- RbSb4F13 (space group I4/m, tetragonal): the Bethe-Salpeter equation (on r²SCAN's bands) total oscillator strength of the first bright exciton 7.81 per nm³, height of the lowest singlet exciton above the lowest triplet 1386.2 meV, best-polarised oscillator strength of the first bright exciton 11.7 per nm³, binding energy of the lowest singlet exciton by the Bethe-Salpeter equation 1.625 eV, height of the first bright exciton above the lowest singlet 42 meV
- antiferroelectric sodium cyanide: the Bethe-Salpeter equation (on r²SCAN's bands) total oscillator strength of the first bright exciton 1.12 per nm³, height of the lowest singlet exciton above the lowest triplet 1334.1 meV, binding energy of the lowest singlet exciton by the Bethe-Salpeter equation 3.078 eV, height of the first bright exciton above the lowest singlet 0.000 meV